DFT results

At the r2SCAN+rVV10 level, CuMoTeO6 (P21212) shows an isochoric heat capacity (50 K) of 33.3 J/(mol K), an isochoric heat capacity (100 K) of 81.0 J/(mol K), an isochoric heat capacity (200 K) of 139.5 J/(mol K), an isochoric heat capacity (298 K) of 171.0 J/(mol K), an isochoric heat capacity (600 K) of 206.1 J/(mol K) and an isochoric heat capacity (1000 K) of 216.9 J/(mol K).